First-principles data

compound, symmetry, functional, result
CrHfNbO₆, P4₂nm, r2SCAN+U, Cr-projected mean phonon frequency 303 cm⁻¹; Hf-projected mean phonon frequency 147 cm⁻¹; Nb-projected mean phonon frequency 241 cm⁻¹; O-projected mean phonon frequency 451 cm⁻¹
ilmenite-type NaMnCl₃, -, r2SCAN+U, Na-projected mean phonon frequency 152 cm⁻¹; Mn-projected mean phonon frequency 147 cm⁻¹; Cl-projected mean phonon frequency 156 cm⁻¹
orthorhombic OsF₆, -, r2SCAN+rVV10, ⟨ωph⟩ 306 cm⁻¹; Debye temperature θD from the average phonon frequency 586 K; largest frequency gap in the phonon band structure 136 cm⁻¹; vibrational energy at 0 K 56.8 meV per atom; specific heat cv at 298 K 0.460 kJ/(kg K)
SrP2S6, C2/c, r2SCAN+rVV10, Sr-projected mean phonon frequency 88 cm⁻¹; P-projected mean phonon frequency 399 cm⁻¹; S-projected mean phonon frequency 238 cm⁻¹